## Ga2NAs (P3m1)
DFT-PBEsol results
cell volume (Z = 1): 66.52 Å³
volume per atom: 16.63 Å³

## Pd2CuSn (P4/mmm)
DFT-PBEsol results
conventional cell volume: 60.25 Å³
number of atoms in the cell: 4

## CO₂ (Fm-3m)
r²SCAN+rVV10 results
unit cell volume (Z = 4): 88.06 Å³

## VCo₂Ge (Fm-3m)
DFT-PBEsol results
unit-cell volume: 184.4 Å³
number of formula units Z: 4